Computed values

r²SCAN run on Cs2RbEuF6 in P21/c finished: Eu 4f orbital occupancy per atom = 6.1, DOS-weighted average of E − E_VBM over occupied Eu 4f states = -0.61 eV, F 2p orbital occupancy per atom = 5.7, DOS-weighted average of E − E_VBM over occupied F 2p states = -2.49 eV
r²SCAN run on MgGaSnS4 in Imma finished: Ga 4s orbital occupancy per atom = 1.0, Ga 4s-band center vs. EF (occupied states) = -9.10 eV, Ga 4p orbital occupancy per atom = 1.6, Sn 5s orbital occupancy per atom = 1.5, Sn 5s-band center vs. EF (occupied states) = -7.16 eV, Sn 5p orbital occupancy per atom = 1.8
r²SCAN run on ScFeGe3 in Pbcm finished: Sc 3d orbital occupancy per atom = 1.9, Sc 3d-band center vs. EF (occupied states) = -1.84 eV, Fe 3d orbital occupancy per atom = 6.8, Fe 3d-band center vs. EF (occupied states) = -2.61 eV, Ge 4s orbital occupancy per atom = 1.5, Ge 4s-band center vs. EF (occupied states) = -8.37 eV
r²SCAN run on Y2Pd3Ga9 in C2/c finished: Y 4d orbital occupancy per atom = 2.3, Y 4d-band center vs. EF (occupied states) = -3.07 eV, Pd 4d orbital occupancy per atom = 9.2, Pd 4d-band center vs. EF (occupied states) = -4.41 eV, Ga 4s orbital occupancy per atom = 1.1, Ga 4s-band center vs. EF (occupied states) = -7.07 eV
r2SCAN+rVV10 run on RbNpS2 in P63/mmc finished: Rb 4p orbital occupancy per atom = 6.0, DOS-weighted average of E − E_VBM over occupied Rb 4p states = -12.02 eV, Np 6d orbital occupancy per atom = 1.9, Np 5f orbital occupancy per atom = 4.2, DOS-weighted average of E − E_VBM over occupied Np 5f states = -0.69 eV, S 3p orbital occupancy per atom = 4.8
r²SCAN run on RuSbAs in P21/c finished: As 4s orbital occupancy per atom = 1.7, DOS-weighted average of E − E_VBM over occupied As 4s states = -10.98 eV, As 4p orbital occupancy per atom = 3.4, DOS-weighted average of E − E_VBM over occupied As 4p states = -3.36 eV
r2SCAN+U run on CuMn2(PO4)2 in P-1 finished: Cu 3d orbital occupancy per atom = 9.2, DOS-weighted average of E − E_VBM over occupied Cu 3d states = -2.59 eV, Mn 3d orbital occupancy per atom = 5.1, DOS-weighted average of E − E_VBM over occupied Mn 3d states = -2.42 eV, P 3p orbital occupancy per atom = 1.0, DOS-weighted average of E − E_VBM over occupied P 3p states = -6.51 eV
r²SCAN run on Ba3SrSi8O8N8 in P1 finished: Ba 5p orbital occupancy per atom = 5.9, DOS-weighted average of E − E_VBM over occupied Ba 5p states = -11.07 eV, Si 3p orbital occupancy per atom = 1.1, DOS-weighted average of E − E_VBM over occupied Si 3p states = -4.52 eV, O 2p orbital occupancy per atom = 5.3, DOS-weighted average of E − E_VBM over occupied O 2p states = -2.39 eV
r²SCAN run on BaCu2Ga in Pmmn finished: Ba 5p orbital occupancy per atom = 6.0, Ba 5p-band center vs. EF (occupied states) = -14.10 eV, Cu 3d orbital occupancy per atom = 9.8, Cu 3d-band center vs. EF (occupied states) = -3.15 eV, Ga 4s orbital occupancy per atom = 1.5, Ga 4s-band center vs. EF (occupied states) = -6.54 eV
r²SCAN run on HfTiMnRh in P4mm finished: Rh 4d orbital occupancy per atom = 8.3, Rh 4d-band center vs. EF (occupied states) = -3.39 eV
r²SCAN run on Y5Sc4In4 in I4/m finished: In 5p orbital occupancy per atom = 2.8, In 5p-band center vs. EF (occupied states) = -1.68 eV
r²SCAN run on BaTi5O11 in P21/c finished: Ba 5p orbital occupancy per atom = 5.9, DOS-weighted average of E − E_VBM over occupied Ba 5p states = -10.03 eV, Ti 3d orbital occupancy per atom = 1.9, DOS-weighted average of E − E_VBM over occupied Ti 3d states = -3.01 eV, O 2p orbital occupancy per atom = 4.9, DOS-weighted average of E − E_VBM over occupied O 2p states = -2.15 eV
r2SCAN+rVV10 run on Cs2Co2PdSe4 in Fmmm finished: Se 4p orbital occupancy per atom = 4.7, DOS-weighted average of E − E_VBM over occupied Se 4p states = -3.34 eV
r²SCAN run on CeEuCoH6 in F-43m finished: Ce 5d orbital occupancy per atom = 1.9, DOS-weighted average of E − E_VBM over occupied Ce 5d states = -4.23 eV, Ce 4f orbital occupancy per atom = 1.2, DOS-weighted average of E − E_VBM over occupied Ce 4f states = -0.75 eV, Eu 5d orbital occupancy per atom = 1.6, DOS-weighted average of E − E_VBM over occupied Eu 5d states = -4.49 eV
r2SCAN+rVV10 run on C13H14BClN4O4 in P-1 finished: C 2p orbital occupancy per atom = 2.6, DOS-weighted average of E − E_VBM over occupied C 2p states = -5.16 eV, H 1s orbital occupancy per atom = 0.6, DOS-weighted average of E − E_VBM over occupied H 1s states = -5.99 eV, B 2p orbital occupancy per atom = 1.3, DOS-weighted average of E − E_VBM over occupied B 2p states = -4.83 eV
r²SCAN run on Ti4Pt5Al in P4/mmm finished: Ti 3d orbital occupancy per atom = 2.8, Ti 3d-band center vs. EF (occupied states) = -2.49 eV, Pt 5d orbital occupancy per atom = 8.9, Pt 5d-band center vs. EF (occupied states) = -4.24 eV, Al 3p orbital occupancy per atom = 2.3, Al 3p-band center vs. EF (occupied states) = -4.48 eV
r2SCAN+rVV10 run on Cs2Mo3As3 in P-6m2 finished: As 4p orbital occupancy per atom = 3.9, As 4p-band center vs. EF (occupied states) = -2.47 eV
r²SCAN run on ZrMnPd6 in P4/mmm finished: Zr 4d orbital occupancy per atom = 2.8, Zr 4d-band center vs. EF (occupied states) = -3.01 eV, Mn 3d orbital occupancy per atom = 5.4, Mn 3d-band center vs. EF (occupied states) = -2.96 eV, Pd 4d orbital occupancy per atom = 9.3, Pd 4d-band center vs. EF (occupied states) = -2.78 eV
r²SCAN run on Mg17AuAl11 in Cm finished: Au 5d orbital occupancy per atom = 9.7, Au 5d-band center vs. EF (occupied states) = -5.57 eV, Al 3p orbital occupancy per atom = 3.1, Al 3p-band center vs. EF (occupied states) = -3.21 eV
r²SCAN run on BaMg2Ag4Zn in R-3m finished: Ba 5p orbital occupancy per atom = 6.0, Ba 5p-band center vs. EF (occupied states) = -14.05 eV, Ag 4d orbital occupancy per atom = 9.9, Ag 4d-band center vs. EF (occupied states) = -5.20 eV, Zn 3d orbital occupancy per atom = 10, Zn 3d-band center vs. EF (occupied states) = -7.69 eV
r²SCAN run on VFeAs2 in Pmc21 finished: As 4p orbital occupancy per atom = 3.8, As 4p-band center vs. EF (occupied states) = -3.81 eV
r2SCAN+rVV10 run on K3TmBi2S6 in C2/m finished: S 3p orbital occupancy per atom = 4.9, DOS-weighted average of E − E_VBM over occupied S 3p states = -1.75 eV
r²SCAN run on Hg4CdF12 in I4/mmm finished: Hg 5d orbital occupancy per atom = 9.7, Hg 5d-band center vs. EF (occupied states) = -4.55 eV, Cd 4d orbital occupancy per atom = 10, Cd 4d-band center vs. EF (occupied states) = -5.74 eV, F 2p orbital occupancy per atom = 5.7, F 2p-band center vs. EF (occupied states) = -2.70 eV
r²SCAN run on Mg5In3 in Cmmm finished: In 5s orbital occupancy per atom = 1.6, In 5s-band center vs. EF (occupied states) = -5.43 eV, In 5p orbital occupancy per atom = 3.1, In 5p-band center vs. EF (occupied states) = -2.74 eV